Compound  Space group  Functional  Result
SnSb3As  Cc  r2SCAN+rVV10  electron mass (at 5° from [101]) 0.075 m_e; electron mass (at 22° from c) 0.48 m_e; electron mass (along b) 0.74 m_e
Ag2TeS3  C2/c  DFT (r2SCAN)  mean Bader basin volume (Ag) 18.3 Å³; mean Bader basin volume (Te) 20.8 Å³; mean Bader basin volume (S) 22.0 Å³